compound  symmetry  theory  result
iron(III) sulfide  R-3c  r²SCAN  conventional cell volume (hexagonal axes, 30 atoms) 413.5 Å³; volume per atom 13.78 Å³
Ga3NPAs  P3m1  PET-MAD-S 1.6 (machine-learned potential)  unit cell volume (Z = 1) 107.7 Å³